formula, symmetry, case, method, remark, result, lab value
Ti5SiSb2, I4/mcm, -, r²SCAN, -, mass density 6.14 g/cc; formation energy ΔE_cp relative to the most competing phases -35 meV per atom; atomization energy per atom 4.85 eV atom⁻¹; density of states at the Fermi energy 0.79 per eV per atom, -
AgIn3Ga2S4Se4, "P-4, #81", -, HSE06, -, mass density 4.699 g/cc; mean NN distance 2.421 Å; unit cell dimension a 5.577 Å; unit-cell edge length c 11.77 Å; average distance from In to its 4 nearest neighbors 2.532 Å; average distance from Ga to its 4 nearest neighbors 2.368 Å, -
Mg3FeO4, "Pm-3m, #221", -, r²SCAN, -, mass density 4.250 g/cc; mean NN distance 2.112 Å; unit cell dimension a 4.223 Å; average distance from Fe to its 6 nearest neighbors 2.112 Å; average distance from Mg to its 6 nearest neighbors 2.112 Å, -
vanadium(II) oxide, "C2/m, #12", -, r²SCAN, -, mass density 5.41 g/cc; atomization energy per atom 5.99 eV atom⁻¹; density of states at the Fermi energy 0.39 per eV per atom, "VO (Fm-3m): cohesive energy 1195 kJ/mol, or 6.193 eV per atom (heats of formation); VO (rock-salt, Fm-3m): density 5.758 g/cm³ (287 K)"
CuZn2GaSe4, R3m, -, r²SCAN, -, mass density 5.30 g/cc, -
La5Ga3Ti3O18, "C2/m, #12", -, HSE06, -, mass density 6.34 g/cc; formation energy ΔE_cp relative to the most competing phases 37 meV per atom, -
AgAlPbSe4, "I-4, #82", -, HSE06, -, mass density 5.467 g/cc; mean NN distance 2.472 Å; unit cell dimension a 6.060 Å; unit-cell edge length c 10.88 Å; mean bond length between the Pb site and its 4 nearest neighbours 2.644 Å, -
Ba4Bi3ThO12, "R-3, #148", nonmagnetic calculation, r²SCAN+rVV10, -, mass density 7.87 g/cc; atomization energy per atom 5.31 eV atom⁻¹; density of states at the Fermi energy 0.234 per eV per atom, -
amorphous In0.82Mg0.18O1.41, -, -, r²SCAN+rVV10, a learned potential made the glass, ρ 6.42 g/cc, -
amorphous Ta56Ti37Sc7 oxide, -, -, r²SCAN+rVV10, a learned potential made the glass, ρ 6.25 g/cc, -
In3Se4, "P-43m, #215", -, r²SCAN+rVV10, -, mass density 5.15 g/cc; formation energy ΔE_cp relative to the most competing phases 99 meV per atom; atomization energy per atom 3.25 eV atom⁻¹; density of states at the Fermi energy 0.33 per eV per atom, -
Na2LiVO4, I-4, -, r²SCAN, -, mass density 2.70 g/cc; atomization energy per atom 4.87 eV atom⁻¹, -